SnTi$_{2}$Al$_{2}$GeSiO$_{13}$ (P3, #143), temperature: 300 / Boltzmann equation in r2SCAN / mean lattice thermal conductivity in r2SCAN at 300 K 11.7 W/(m K) / lattice thermal conductivity in its worst direction at 300 K by the Boltzmann equation in r2SCAN 7.71 W/(m K) / ratio of the best direction's lattice thermal conductivity to the worst's at 300 K by the Boltzmann equation in r2SCAN 1.77 / mean width of the phonons, as a share of their frequency, at 300 K by the Boltzmann equation in r2SCAN 1.20 % / share of the lattice thermal conductivity that is tunnelling between modes at 300 K by the Boltzmann equation in r2SCAN 3.00 %
PuAgCs$_{2}$Cl$_{6}$ (Fm$\bar{3}$m, #225) / r2SCAN+U / volume 32.1 Å³/atom
MnBeCsSe$_{3}$ (Cmcm, #63) / r2SCAN+rVV10 / magnetic moment 0.67 μB/atom
Tm(SeO3)F (P21/c) / DFT-r2SCAN / field gradient Vzz (Se) -36.4 ×10²¹ V/m² / field gradient's asymmetry (Se) 0.19 / field gradient Vzz (F) 3.70 ×10²¹ V/m² / field gradient's asymmetry (F) 0.58
CsInH$_{2}$P$_{2}$O$_{8}$ (P$\bar{1}$, #2) / DFT-r2SCAN / nearest neighbours (H–O) 0.99 Å / nearest neighbours (P–O) 1.50 Å / nearest neighbours (In–O) 2.10 Å / nearest neighbours (Cs–O) 2.98 Å
Au$_{4}$Cu$_{5}$Ni (P4/mmm, #123) / DFT-r2SCAN / mean interband ε2 from 800 to 2500 nm 34
RuMg$_{3}$Y$_{4}$ (P4/mmm, #123) / DFT-r2SCAN / mean Bader basin volume (Y) 21.1 Å³ / mean Bader basin volume (Mg) 29.2 Å³ / mean Bader basin volume (Ru) 33.4 Å³
Ag$_{2}$ICl$_{2}$ (Immm, #71) / r2SCAN+rVV10 / field gradient Vzz (Ag) -3.12 ×10²¹ V/m² / field gradient's asymmetry (Ag) 0.48 / field gradient Vzz (I) -69.9 ×10²¹ V/m² / field gradient's asymmetry (I) 0.02 / quadrupole coupling size (I) 1162 MHz / highest NQR line (I) 349 MHz
γ-copper monoiodide (F$\bar{4}$3m, #216) / HSEsol / computed least direct gap 2.58 eV / density 5.88 g/cm³ / energy above competing phases -68 meV/atom [measured: band gap 3.1 eV (approximate value), density 5.63 g/cm³ (marshite)]
Pd7GaAs2 (I4/mmm) / DFT-r2SCAN / states at the Fermi level per eV per atom of its element (Pd 4d) 0.21 / states at the Fermi level per eV per atom of its element (Ga 4s) 0.093 / states at the Fermi level per eV per atom of its element (Ga 4p) 0.17 / states at the Fermi level per eV per atom of its element (As 4s) 0.044 / states at the Fermi level per eV per atom of its element (As 4p) 0.40
Rh$_{2}$Mn$_{2}$Ti$_{2}$GeSi (P$\bar{4}$m2, #115) / DFT-r2SCAN / magnetic moment 0.00 μB/atom
stannous telluride (Pnma, #62), pressure: 1 GPa / r2SCAN+rVV10 / lowest optical phonon at the zone centre (negative if imaginary) 22.09 cm⁻¹
C$_{20}$H$_{28}$S$_{4}$ (P$\bar{1}$, #2) / r2SCAN+rVV10 / elastic constant (C11) 21.2 GPa / elastic constant (C12) 6.6 GPa / elastic constant (C13) 9.9 GPa / elastic constant (C22) 17.6 GPa / elastic constant (C23) 6.4 GPa / elastic constant (C33) 18.1 GPa
Hf2W3Si4 (P21/c) / DFT-r2SCAN / computed band gap 0.00 eV
GaAuYLi (F$\bar{4}$3m, #216) / DFT-PBEsol / hole mass (harmonic mean over directions) 0.290 m_e / shear modulus (Hill average) 39.17 GPa / Young's modulus (Hill average) 102.3 GPa / elastic constant C11 121.3 GPa / elastic constant C12 71.28 GPa
ZnFe (P4/mmm, #123), transition: Curie / r2SCAN fit to orders, Monte Carlo / Curie temperature by the fit to orders 1281 K